Calculated properties

Compound  Symmetry  Theory  Imaginary refractive index k of the film at 365 nm  365 nm refractive index (RI) of the film
NaPb2LaSnSe5  R3m  r2SCAN with the gap of HSE06, with independent particles  2.37  4.00
Hf$_{2}$Zr$_{3}$Ge$_{4}$  P2$_{1}$/c  r2SCAN, with independent particles  2.29  3.00
Y$_{2}$Ru$_{3}$Ge  R-3m  r2SCAN, with independent particles  2.71  2.32
Sr2Rh3Al10Si4  I4/mmm  r2SCAN, with independent particles  2.78  2.58